First-principles data

- sodium calcium lead oxide Na2CaPbO4 (No. 10): DFT-r2SCAN formation energy -1.90 eV/atom